Computed values

r²SCAN gives Fe2Pd6Al (Fmmm) a heat of formation of -0.36 eV/atom.
r²SCAN predicts that Ag₂In₈As₇Te₃ (P1, triclinic) has a heat of formation of -0.32 eV/atom.
GGA-PBEsol predicts that NbIr (Pmma, orthorhombic) has a heat of formation of -0.53 eV/atom.
WC predicts that MgZn₃SeTe₂S (Pm, monoclinic) has a heat of formation of -0.58 eV/atom.
r²SCAN gives Hf₂TaMn₃ (P6₃/mmc, hexagonal) a heat of formation of -0.13 eV/atom.
r²SCAN0 gives LaPdBi (F-43m) a heat of formation of -1.34 eV/atom.
r²SCAN gives V₇Ru₅ (Cmmm, orthorhombic) a heat of formation of -0.35 eV/atom.
r²SCAN gives Rb₂AgVS₄ (Fddd, orthorhombic) a heat of formation of -1.13 eV/atom.
DFT-LDA gives In₆As₅P (P31m, trigonal) (remark: doubtful: it includes the strain energy of another functional's geometry) a heat of formation of -0.22 eV/atom.
r²SCAN predicts that AgZn₂F₆ (P4₂/mnm, tetragonal) has a heat of formation of -2.13 eV/atom.
GGA-PBEsol gives RbSrCaO₆I (R3, rhombohedral) a heat of formation of -1.82 eV/atom.
r²SCAN+rVV10 gives TlBa8Ag7Te8F8 (I-4m2) a heat of formation of -2.19 eV/atom.
r²SCAN gives Ag₂Sb₃S₆ (C2/m, monoclinic) a heat of formation of -0.20 eV/atom.
r²SCAN gives MgZnGa2 (Cmcm) a heat of formation of -0.07 eV/atom.
r²SCAN gives KNaLaTaO5 (P4/nmm) a heat of formation of -3.00 eV/atom.
r²SCAN+rVV10 predicts that YSbAt₆ (C2, monoclinic) has a heat of formation of -0.78 eV/atom.